Task: estimate the DFT (r2SCAN) result for cadmium cyanamide [R-3m, No. 166].
Answer: volume of the unit cell (hexagonal axes, 12 atoms) 158.5 Å³ and volume per atom 13.21 Å³

Q: What does DFT (PBEsol) give for TaIr2 [Cmcm]?
A: The volume of the unit cell (Z = 4) is 181.4 Å³.

Q: What does DFT (PBE) give for B3 aluminium phosphide?
A: The volume of the unit cell is 166.9 Å³ and the number of atoms in the cell is 8.

Task: estimate the DFT (PBE) result for NbAg3Te3S [R3m, No. 160].
Answer: volume of the unit cell (hexagonal axes, 24 atoms) 764.6 Å³

Task: estimate the PET-OMAD-S+D3(BJ) (machine-learned potential) result for ScAsSe2Te [R3m, No. 160].
Answer: volume of the unit cell (hexagonal axes) 339.3 Å³ and number of atoms in the cell 15

Task: estimate the r2SCAN+D3(BJ) result for wurtzite cadmium telluride.
Answer: volume of the unit cell 138.6 Å³ and number of formula units Z 2

Task: estimate the DFT (r2SCAN) result for ordered CuIn0.5Ga0.5O2 [P-3m1, No. 164].
Answer: volume of the unit cell (8 atoms) 98.13 Å³ and volume per atom 12.27 Å³

Q: What does DFT (r2SCAN) give for hexagonal close-packed magnesium metal?
A: The volume of the unit cell (2 atoms) is 44.86 Å³.

Q: What does OFR2 give for SnSc2 [P4/nmm, No. 129]?
A: The volume of the unit cell (Z = 2) is 140.0 Å³.

Task: estimate the r2SCAN+D4 result for Mg2SrO3 [Immm, No. 71].
Answer: volume of the unit cell (Z = 2) 145.4 Å³

Q: What does DFT (PBE) give for Ni4Hf4Si7 [I4/mmm, No. 139]?
A: The volume of the unit cell (60 atoms) is 847.2 Å³.

Q: What does optB88-vdW give for 2-manganese tetraphosphide?
A: The volume of the unit cell (Z = 2) is 148.6 Å³.